* Pb1 S2 Se1 Zn2 (I-4m2): DFT-PBEsol cell volume V 296.1 Å³, number of formula units Z 2
* CdC₁₀N₂H₈I₂ (Cmmm): r²SCAN+rVV10 unit-cell volume 635.3 Å³, number of formula units Z 2
* RuBeSi (I4mm): DFT (r2SCAN) cell volume (6 atoms) 66.66 Å³, volume per atom 11.11 Å³
* zircon-type LuCrO₄: SevenNet-l3i5 (machine-learned potential) volume of the conventional unit cell 310.5 Å³, number of formula units Z 4
* Ga1 In4 Sn5 (Cmmm): DFT (r2SCAN) unit-cell volume (20 atoms) 520.2 Å³
* Na2Rb2SSe (P4mm): r²SCAN+rVV10 volume of the conventional unit cell 188.7 Å³, number of formula units Z 1
* Cs2 S3 Th1 (C2/m): r²SCAN+rVV10 volume of the conventional unit cell (Z = 4) 811.0 Å³, volume per atom 33.79 Å³
* As3 Ga2 In4 Sb3 (P3m1): DFT (LDA) cell volume (12 atoms) 344.8 Å³, volume per atom 28.73 Å³
* Bi4 Ni3 S9 (C2/m): r²SCAN+rVV10 unit cell volume 664.0 Å³, number of formula units Z 2
* TiWN2 (P-6m2): DFT-PBEsol unit-cell volume (4 atoms) 39.06 Å³, volume per atom 9.765 Å³
* Cu3 S3 Se1 V1 (R3m): AM05 unit cell volume (hexagonal axes, 24 atoms) 470.0 Å³
* calcium iron hydride (Fm-3m): DFT-PBE unit cell volume 346.3 Å³, number of atoms in the cell 36
* Li3 Se1 Te2 Tl1 (P4/mmm): DFT-PBE unit cell volume (7 atoms) 203.8 Å³, volume per atom 29.12 Å³
* C2 Ge3 Si3 Zr2 (Imm2): DFT-PBE volume of the conventional unit cell (20 atoms) 345.4 Å³
* Pd2Ge2SeS (P21): DFT (r2SCAN) volume of the conventional unit cell 216.2 Å³, number of atoms in the cell 12, volume per atom 18.02 Å³
* TiIrP (P-62m): DFT-PBEsol unit-cell volume 123.4 Å³, number of atoms in the cell 9, volume per atom 13.71 Å³